{"compound": "C6H12MnO14P2", "space_group": "P-1", "method": "r2SCAN+U+rVV10", "elastic constant (C45) [GPa]": -5.4, "elastic constant (C46) [GPa]": -2.2, "elastic constant (C56) [GPa]": 3.7}
{"compound": "Cs2SrUSe4", "space_group": "P2/m", "method": "r2SCAN+rVV10 shifted to the HSE06 gap", "calculated onset above band gap [eV]": 0.58, "onset of direct absorption at 10 per μm [eV]": 3.32, "direct absorption at 589 nm [per μm]": 0.00, "efficiency of an ideal solar cell 0.5 μm thick by direct absorption [%]": 4.3}
{"compound": "ReTe₂", "space_group": "P6₃/mmc", "method": "HSE03", "calculated band gap [eV]": 0.00}
{"compound": "CoBiAs", "space_group": "P21/c", "method": "r²SCAN", "sunlight absorbed by an opaque piece [%]": 43, "daylight through a 10 nm film [%]": 12, "width of hyperbolic range [eV]": 0.00, "mean interband ε2 from 800 to 2500 nm": 26}
{"compound": "C54-TiSi₂", "system": "(001) biaxial strain, ε = -3.6%", "method": "PBEsol", "lowest optical phonon at the zone centre (negative if imaginary) [cm⁻¹]": 200.9}
{"compound": "Sc2ZnHfO6", "space_group": "R3", "method": "r²SCAN", "lowest optical phonon at the zone centre (negative if imaginary) [cm⁻¹]": 108.0, "mean electronic relative permittivity": 4.357, "long-wavelength refractive index (mean over directions)": 2.087, "birefringence (extraordinary less ordinary index)": -0.073}
{"compound": "K₂CP₂", "space_group": "I4/mmm", "method": "SevenNet-0 (machine-learned potential)", "energy of formation [eV per atom]": -0.17}
{"compound": "NaAgMnI₄", "space_group": "I4̄", "method": "r2SCAN+U+rVV10", "nearest neighbours (Mn–I) [Å]": 2.72, "nearest neighbours (Ag–I) [Å]": 2.85, "nearest neighbours (Na–I) [Å]": 3.04}
{"compound": "MgF₂(101) [P4₂/mnm]/MnO₂(100) [P4₂/mnm] heterointerface", "method": "r2SCAN+rVV10 with HSE06 band edges", "valence offset (film less substrate) [eV]": -3.11, "conduction offset (film less substrate) [eV]": 4.75}
{"compound": "CaAl₃", "space_group": "R3̄m", "system": "spin-orbit: if heavy", "method": "isotropic Eliashberg theory in r2SCAN", "superconducting temperature by isotropic Eliashberg theory [K]": 1.2}
{"compound": "K₂AgBi", "space_group": "Cmcm", "method": "HSE06 + SOC", "undoped conductivity over relaxation time (600 K) [×10¹⁸ per Ω m s]": 0.00017, "undoped conductivity over relaxation time (900 K) [×10¹⁸ per Ω m s]": 0.011}
{"compound": "Co₃Au", "space_group": "Pccm", "method": "r²SCAN", "energy of formation [eV per atom]": 0.02}
{"compound": "SrPd₂Si₂", "system": "(100)-cut slab, thickness ~8 Å, Pt replacing the outermost Pd atoms", "method": "LDA", "density of states within about 0.2 eV of the Fermi level [states/eV per atom]": 0.437}
{"compound": "Sr₄Pd₃P", "space_group": "Pmm2", "method": "r²SCAN", "remark": "metallic, and in good metals electrons carry most of the heat", "bulk over shear modulus": 1.85, "longitudinal sound speed [km/s]": 3.62, "transverse sound speed [km/s]": 2.03, "mean sound speed [km/s]": 2.26, "Debye temperature [K]": 223, "minimum lattice thermal conductivity [W/(m K)]": 0.47}
{"compound": "Ca₆AgAl", "space_group": "I4/mmm", "method": "r²SCAN", "remark": "metallic, and in good metals electrons carry most of the heat", "bulk over shear modulus": 1.64, "longitudinal sound speed [km/s]": 4.39, "transverse sound speed [km/s]": 2.54, "mean sound speed [km/s]": 2.82, "Debye temperature [K]": 259, "minimum lattice thermal conductivity [W/(m K)]": 0.50}
{"compound": "MnNi₄Al₃", "space_group": "R3̄m", "method": "r²SCAN", "energy of formation [eV per atom]": -0.58}
{"compound": "LaHPo", "space_group": "P-6m2", "system": "interstitial Po, in the growth that favours it most", "method": "r2SCAN with HSE06 band edges", "remark": "further charges may be stable", "formation energy with Fermi level at valence band top (charge -2) [eV]": 9.97}
{"compound": "C2H2O4Pb", "space_group": "P212121", "method": "r2SCAN+rVV10", "electron density of states mass [m_e]": 12, "effective density of conduction states at 300 K [per cm³]": 1.1e+21, "distance to the next conduction band [eV]": 0.00, "hole mass [m_e]": 1.5, "hole density of states mass [m_e]": 1.8, "effective density of valence states at 300 K [per cm³]": 6.1e+19}
{"compound": "ZrPdSn", "space_group": "Pnma", "method": "vdW-DF2", "density of states within about 0.4 eV of the Fermi level [states/eV per atom]": 0.684}
{"compound": "BaCa₂LaAu", "space_group": "P4/mmm", "method": "r²SCAN", "colour CIELAB (L*)": 81, "colour CIELAB (a*)": -1, "colour CIELAB (b*)": 2, "colour CIELAB (C*)": 3}
{"compound": "P41212 TeO2(110) on Ibam Ba2ZnAs2(110)", "method": "r2SCAN+rVV10 with HSE06 band edges", "valence offset (film less substrate) [eV]": -2.21, "conduction offset (film less substrate) [eV]": 0.80}
{"compound": "Ti₈Zn", "space_group": "I4/mmm", "method": "r²SCAN", "unscreened plasma energy of free electrons [eV]": 1.98, "least unscreened plasma energy over polarisations [eV]": 1.88, "lowest plasmon [eV]": 16.74, "plasmonic quality −ε1/ε2 at 633 nm": 0.11, "sunlight absorbed by an opaque piece [%]": 40, "daylight through a 10 nm film [%]": 22}
{"compound": "CuC2H4SI", "space_group": "P4/n", "system": "(001) surface", "method": "the study of adsorption in HSE06+D4 (starting from r2SCAN+rVV10's structures)", "adsorption energy of CO by HSE06+D4 [eV]": -0.15}
{"compound": "RbAgThS3", "space_group": "Cmcm", "method": "HSE06", "calculated least direct gap [eV]": 3.41, "calculated band gap with spin-orbit coupling [eV]": 3.36, "calculated least direct gap with spin-orbit coupling [eV]": 3.41}